Calculated properties

## BaSrO4 (space group Cmmm)
WC results
volume: 15 Å^3/atom